Simulation summary

cubic NdNbN₂ (No. 227) / DFT (PBE) / unit-cell volume (64 atoms) 852.5 Å³
BC2As (Pmm2) / revPBE / unit cell volume 38.48 Å³ / number of formula units Z 1
orthorhombic Ba₁₅Cu₈PdW₈O₄₈ (No. 25) / r2SCAN+U / cell volume 1091 Å³ / number of atoms in the cell 80 / volume per atom 13.64 Å³
rhombohedral AlMo (No. 166) / DFT (PBEsol) / cell volume (hexagonal axes, Z = 3) 91.63 Å³